| Compound | Symmetry | Case | Method | Remark | Result |
|---|---|---|---|---|---|
| Li$_{9}$Fe$_{3}$O$_{2}$F$_{14}$ | P$\bar{1}$ | - | r2SCAN+U | - | average Bader charge of Li 0.91 e; average Bader charge of Fe 2.03 e; average Bader charge of O -1.29 e; average Bader charge of F -0.84 e |
| TiPtZn$_{2}$ | P2$_{1}$/m | - | r²SCAN | - | V$_{zz}$ at the Ti nucleus -1.82 ×10²¹ V/m²; Ti quadrupolar asymmetry parameter η$_{Q}$ 0.08; abs(C$_{Q}$) for Ti 10.9 MHz; highest NQR transition frequency for Ti 2.32 MHz |
| Mo$_{3}$Al$_{4}$Si$_{2}$ | C2 | - | r²SCAN | - | partial DOS of Mo 4d states at E$_{F}$ per eV and Mo atom 1.14; partial DOS of Al 3p states at E$_{F}$ per eV and Al atom 0.13; partial DOS of Si 3p states at E$_{F}$ per eV and Si atom 0.13 |
| YRhCuZn | F$\bar{4}$3m | - | GGA-PBEsol | - | C44 5.94 GPa; polycrystalline Poisson's ratio ν (Hill average) 0.481; longitudinal wave velocity of the polycrystalline aggregate 3.870 km/s; v$_{t}$ (polycrystal) 0.735 km/s; Debye temperature from elastic constants 98.83 K |
| WTa3Te8 | P-6m2 | - | HSEsol | - | density of states N(E) averaged over approximately E$_{F}$ ± 0.4 eV 0.423 states/eV per atom |
| Tm2Ni3Si5 | Ibam | - | r²SCAN | - | L* (CIELAB colour) 75; redness (a*) 1; CIELAB b* 0.00; CIELAB chroma 1 |
| MgZr$_{2}$Mn | P4/mmm | - | r²SCAN | metallic, and in good metals electrons carry most of the heat | Pugh ratio (K/G) 1.69; longitudinal speed of sound 4.92 km/s; transverse speed of sound 2.83 km/s; Debye-averaged speed of sound 3.14 km/s; Debye temperature T$_{D}$ 339 K; glass limit of κ$_{lat}$ 0.77 W m-1 K-1 |
| MgNiPd$_{6}$ | P4/mmm | - | r²SCAN | - | NN Ni–Pd separation 2.70 Å; distance between nearest palladium atoms 2.70 Å; NN Mg–Pd separation 2.74 Å |
| Sc$_{6}$Al$_{2}$CN | Fm$\bar{3}$m | neutral Sc-on-Al antisite (Sc$_{\mathrm{Al}}$), relative to the pure elements, supercell of 40 atoms | r²SCAN | - | formation energy E$_{f}$ 3.41 eV |
| LiYLuF$_{7}$ | Amm2 | - | HSE | - | calculated lowest direct bandgap 8.197 eV |
| NaPd$_{3}$Si$_{2}$ | Imm2 | - | HSE06+SOC | - | Seebeck coefficient at zero doping and T = 300 K -8 μV/K; Seebeck coefficient at zero doping and T = 600 K -13 μV/K; Seebeck coefficient at zero doping and T = 900 K -16 μV/K |
| Sr2AgCu2V3O12 | I41/a | temperature: 300 | r²SCAN | - | four-phonon scattering fraction for heat-carrying modes at 300 K from the Boltzmann transport equation with r2SCAN 12.2 %; MFP below which phonons contribute 50% of κ$_{lat}$ at 300 K (r²SCAN, BTE) 7.1 nm |